Q: What does r²SCAN with HSE06 band edges give for O vacancy in MgCd7O8 [P3m1] (site 1b at 1/3 2/3 0.89, in the growth that favours it most) (remark: further charges may be stable; Its formation energy is below zero at every Fermi level, so either the crystal takes up this defect in bulk, or a competing phase that would limit it isn't listed)?
A: The energy of defect formation with the Fermi level at the gap centre is -0.76 eV.

Task: estimate the r²SCAN with HSE06 band edges result for As substituting for Te in ruthenium ditelluride [Pa$\bar{3}$] (Δμ at the growth limit of lowest defect ΔH$_f$).
Answer: energy of defect formation with the Fermi level at the gap centre 1.17 eV

Task: estimate the DFT-r2SCAN result for ZrTaAl6 [P4/mmm].
Answer: Fermi-level DOS projected onto Zr 4d orbitals (per eV per Zr atom) 0.53, Fermi-level DOS projected onto Ta 5d orbitals (per eV per Ta atom) 0.53 and Fermi-level DOS projected onto Al 3p orbitals (per eV per Al atom) 0.074

Task: estimate the DFT-r2SCAN result for Cu2AuSiS4 [I-42m].
Answer: imaginary dielectric function ε$_2$ (interband only) at 3 eV 2.9 and imaginary dielectric function ε$_2$ (interband only) at 5 eV 9.1

Task: estimate the r²SCAN+rVV10 result for Sr$_5$As$_2$OSe [Cmc2$_1$] (temperature: 600 K).
Answer: phonon frequency below which 50% of the heat is carried for a grain size of 100 nm 47 1/cm and phonon frequency below which 90% of the heat is carried for a grain size of 100 nm 170 1/cm

Q: What does r²SCAN+U shifted to the HSE06 gap give for K$_2$ScCrO$_4$ [P2/m]?
A: The direct-transition absorption onset at α = 1 × 10⁴ cm⁻¹ is 5.04 eV, the calculated E$_{onset}$ − E$_g$ is 0.42 eV, the direct-transition absorption onset at α = 10 × 10⁴ cm⁻¹ is 5.38 eV, the direct-transition absorption coefficient α(589 nm) is 0.00 per μm and the limiting efficiency of a 0.5-micrometre-thick solar cell based on the direct absorption spectrum is 0.0 %.

Q: What does r²SCAN+rVV10 give for Y$_6$GeSb$_3$Se$_2$ [C2/m]?
A: The Fermi-level DOS projected onto Y 4d orbitals (per eV per Y atom) is 0.29, the Fermi-level DOS projected onto Ge 4s orbitals (per eV per Ge atom) is 0.002, the Fermi-level DOS projected onto Ge 4p orbitals (per eV per Ge atom) is 0.084, the Fermi-level DOS projected onto Sb 5s orbitals (per eV per Sb atom) is 0.001, the Fermi-level DOS projected onto Sb 5p orbitals (per eV per Sb atom) is 0.067 and the Fermi-level DOS projected onto Se 4p orbitals (per eV per Se atom) is 0.036.

Task: estimate the DFT-r2SCAN result for TiRh$_4$Zn$_2$Si [P4/mmm].
Answer: Fermi-level DOS projected onto Ti 3d orbitals (per eV per Ti atom) 0.41, Fermi-level DOS projected onto Rh 4d orbitals (per eV per Rh atom) 0.24, Fermi-level DOS projected onto Zn 3d orbitals (per eV per Zn atom) 0.005 and Fermi-level DOS projected onto Si 3p orbitals (per eV per Si atom) 0.15

Task: estimate the r²SCAN+rVV10 result for Rb$_2$Ag$_2$HfTe$_4$ [C222].
Answer: ΔH$_f$ -0.9 eV per atom

Task: estimate the r²SCAN, harmonic result for VAlB [Cmcm].
Answer: highest r2SCAN phonon frequency 858 1/cm, r2SCAN frequency of the softest cell-doubling mode (imaginary shown as negative) 133 1/cm, upper-to-lower edge frequency ratio of the lowest phonon band gap (r2SCAN, 1 if no gap) 1.08 and harmonic vibrational heat capacity per unit volume at 298 K calculated with r2SCAN 2.795 MJ/(m³·K)

Task: estimate the r²SCAN+rVV10 result for C$_2$H$_8$Cl$_2$CuN$_4$ [C2/c].
Answer: main component V$_{zz}$ of the EFG tensor at Cu -9.05 ×10²¹ V/m², quadrupole asymmetry parameter for copper 0.03, Cu quadrupolar coupling constant C$_Q$ (absolute value) 48.1 MHz and highest pure quadrupole resonance frequency of copper 24.1 MHz

Task: estimate the DFT (LDA) result for IrIn$_2$ [Fm$\bar{3}$m].
Answer: calculated band gap 0.0 eV

Q: What does r²SCAN with HSE06 band edges give for a Si vacancy in C-type lutetium pyrosilicate?
A: The no. of unpaired e⁻ (charge +3) is 1, the no. of unpaired e⁻ (charge +2) is 0.00, the no. of unpaired e⁻ (charge +1) is 1, the no. of unpaired e⁻ (charge 0) is 0.00, the no. of unpaired e⁻ (charge -1) is 1 and the no. of unpaired e⁻ (charge -2) is 0.00.

Q: What does r²SCAN+rVV10 give for Rb$_4$GeTcS$_6$ [P1]?
A: The ΔH$_f$ is -1.1 eV per atom.

Task: estimate the DFT-r2SCAN result for the (001) facet of TaIr$_3$PtAu [C2/m].
Answer: work function 5.2 eV

Q: What does DFT-r2SCAN give for chalcopyrite TlCuS2 [I-42d] (remark: may be too low, without LO-TO splitting)?
A: The frequency of the highest phonon mode is 297 1/cm.

Task: estimate the DFT-r2SCAN result for Y$_4$Ni$_3$Ag [Pmm2].
Answer: Fermi-level DOS projected onto Y 4d orbitals (per eV per Y atom) 0.84, Fermi-level DOS projected onto Ni 3d orbitals (per eV per Ni atom) 0.33 and Fermi-level DOS projected onto Ag 4d orbitals (per eV per Ag atom) 0.042

Task: estimate the DFT-r2SCAN result for Ba$_2$Sr$_3$Pd$_2$ [C2/m].
Answer: 5p orbital population per Ba atom (occupied states) 6.0, DOS-weighted average of E − E$_F$ over occupied Ba 5p states -14.39 eV, 4d orbital population per Pd atom (occupied states) 9.7 and DOS-weighted average of E − E$_F$ over occupied Pd 4d states -2.78 eV

Task: estimate the r²SCAN+rVV10 result for Ba$_2$YScS$_5$ [Cmc2$_1$] (temperature: 300 K).
Answer: lattice thermal conductivity along the a axis 3.2 W/m-K, κ$_L$,b 2.0 W/m-K and LTC along the c-axis 1.5 W/m-K

Task: estimate the DFT-r2SCAN result for Ca$_2$LaCu$_2$GaO$_7$ [Ima2].
Answer: effective electron mass in the c direction 0.71 m₀, m$_e$* along b 0.72 m₀ and electron effective mass along [100] 11 m₀

Task: estimate the DFT-r2SCAN result for Sc$_6$PdAs$_2$Se$_3$ [C2/m].
Answer: minimum Sc–As interatomic distance 2.68 Å, minimum Sc–Pd interatomic distance 2.69 Å and minimum Sc–Se interatomic distance 2.73 Å

Task: estimate the DFT-r2SCAN result for BaCaZn$_4$ [Immm].
Answer: real part of the relative permittivity at 633 nm -13 and imaginary part of the dielectric constant at a wavelength of 633 nm 8.5

Q: What does SOGGA give for the (100) facet of SrRh$_2$Ga$_2$ [I4/mmm] (4.3 Å thick film)?
A: The work function is 3.8 eV.

Task: estimate the r²SCAN+rVV10 with HSE06 band edges result for an In vacancy in ZnIn$_2$Se$_2$S$_2$ [P1] (1a site at x = 0.5, y = 0.49, z = 0.0, growth conditions giving the lowest defect formation energy).
Answer: formation energy (charge -3, Fermi level at VBM) 7.04 eV